[r²SCAN+rVV10] Ag6Se8TaV (space group P-4m2): C11 = 34.8 GPa, C12 = 24.5 GPa, C13 = 12.4 GPa, C33 = 46.9 GPa, C44 = 5.1 GPa, C66 = 17.1 GPa
[DFT (r2SCAN)] Co7Al12 (space group P-1): C11 = 275 GPa, C12 = 82.4 GPa, C13 = 90.0 GPa, C22 = 303 GPa, C23 = 87.7 GPa, C33 = 270 GPa
[DFT (r2SCAN)] Gd2O6Ru (space group C2/c): C46 = 11.7 GPa
[r²SCAN+rVV10] CaLa3Se6Y2 (space group C2/m): C11 = 123 GPa, C12 = 36.4 GPa, C13 = 64.4 GPa, C22 = 123 GPa, C23 = 64.7 GPa, C33 = 99.9 GPa